First-principles data

SrCdOTe (P6$_{3}$mc, No. 186) by SevenNet-l3i5 (machine-learned potential) -> unit cell volume 212.9 Å³, number of atoms in the cell 8, volume per atom 26.61 Å³
CsNa2P (Pmmn) by DFT-HSE06 -> conventional cell volume 255.9 Å³, number of atoms in the cell 8, volume per atom 31.99 Å³
RhCu$_{3}$ (Pmm2, No. 25) by AM05 -> cell volume (Z = 1) 48.13 Å³, volume per atom 12.03 Å³
SnPbSi$_{2}$O$_{8}$ (Pm, No. 6) by DFT-r2SCAN -> unit-cell volume (12 atoms) 123.7 Å³
Mo$_{4}$CoP (I422, No. 97) by r2SCAN+SOC -> unit cell volume 166.0 Å³, number of atoms in the cell 12, volume per atom 13.83 Å³
Mg2VO3 (Immm) by DFT-HSE06 -> volume of the unit cell 114.0 Å³, number of atoms in the cell 12
GeSiO$_{4}$ (Pc, No. 7) by DFT-PBEsol -> volume of the conventional unit cell (12 atoms) 186.5 Å³
SnS (I4/m) by r2SCAN+rVV10 -> unit cell volume 466.7 Å³, number of formula units Z 8, volume per atom 29.17 Å³
Rb$_{2}$AgP (Cmcm, No. 63) by r2SCAN+rVV10 -> conventional cell volume 485.9 Å³, number of atoms in the cell 16
calcite-type VBO3 (R-3c) by vdW-DF-cx -> conventional cell volume (hexagonal axes) 265.5 Å³, number of formula units Z 6, volume per atom 8.850 Å³
PtPdFe$_{3}$ (I4mm, No. 107) by MACE-MPA-0 (machine-learned potential) -> unit-cell volume 136.3 Å³, number of formula units Z 2, volume per atom 13.63 Å³
NaPH$_{6}$ (R$\bar{3}$m, No. 166) by DFT-PBE -> unit cell volume (hexagonal axes) 210.7 Å³, number of atoms in the cell 24, volume per atom 8.778 Å³